Calculated properties

## La4SnTe2S [Imma, No. 74]
r2SCAN+rVV10 results
5p orbital population per Sn atom (occupied states): 3.0
EF-referenced center of mass of the occupied Sn 5p partial DOS: -1.45 eV
5s orbital population per Te atom (occupied states): 1.6
EF-referenced center of mass of the occupied Te 5s partial DOS: -11.95 eV
5p orbital population per Te atom (occupied states): 4.4
EF-referenced center of mass of the occupied Te 5p partial DOS: -3.69 eV

## C16H16S2 [P2_1/c, No. 14]
r2SCAN+rVV10 results
2p orbital population per C atom (occupied states): 3.1
1s orbital population per H atom (occupied states): 0.7
VBM-referenced center of mass of the occupied H 1s partial DOS: -6.30 eV
3p orbital population per S atom (occupied states): 4.1
VBM-referenced center of mass of the occupied S 3p partial DOS: -3.51 eV

## Zr8C3Sb2N3 [P-3m1, No. 164]
DFT (r2SCAN) results
4d orbital population per Zr atom (occupied states): 2.8
EF-referenced center of mass of the occupied Zr 4d partial DOS: -3.45 eV
2p orbital population per C atom (occupied states): 3.3
EF-referenced center of mass of the occupied C 2p partial DOS: -3.24 eV
5s orbital population per Sb atom (occupied states): 1.6
EF-referenced center of mass of the occupied Sb 5s partial DOS: -10.21 eV

## Nb2RuPtSn2 [I-42d, No. 122]
DFT (r2SCAN) results
4d orbital population per Nb atom (occupied states): 4.1
VBM-referenced center of mass of the occupied Nb 4d partial DOS: -1.96 eV
4d orbital population per Ru atom (occupied states): 7.4
VBM-referenced center of mass of the occupied Ru 4d partial DOS: -2.19 eV
5d orbital population per Pt atom (occupied states): 8.8
VBM-referenced center of mass of the occupied Pt 5d partial DOS: -4.11 eV

## RbPbClF2 [Cmcm, No. 63]
DFT (r2SCAN) results
3p orbital population per Cl atom (occupied states): 5.7
VBM-referenced center of mass of the occupied Cl 3p partial DOS: -0.40 eV
2p orbital population per F atom (occupied states): 5.6
VBM-referenced center of mass of the occupied F 2p partial DOS: -2.72 eV

## Ti2NbZnN [P4/mmm, No. 123]
DFT (r2SCAN) results
3d orbital population per Ti atom (occupied states): 2.8
EF-referenced center of mass of the occupied Ti 3d partial DOS: -2.13 eV
4d orbital population per Nb atom (occupied states): 4.4
EF-referenced center of mass of the occupied Nb 4d partial DOS: -2.33 eV
3d orbital population per Zn atom (occupied states): 9.9
EF-referenced center of mass of the occupied Zn 3d partial DOS: -7.26 eV

## K2NaV5O14·5H2O [P-1, No. 2]
DFT (r2SCAN) results
1s orbital population per H atom (occupied states): 0.3
VBM-referenced center of mass of the occupied H 1s partial DOS: -6.21 eV

## Co4Ni15Ge [P4/mmm, No. 123]
DFT (r2SCAN) results
3d orbital population per Co atom (occupied states): 7.7
EF-referenced center of mass of the occupied Co 3d partial DOS: -3.05 eV
3d orbital population per Ni atom (occupied states): 8.8
EF-referenced center of mass of the occupied Ni 3d partial DOS: -2.46 eV
4s orbital population per Ge atom (occupied states): 1.5
EF-referenced center of mass of the occupied Ge 4s partial DOS: -10.01 eV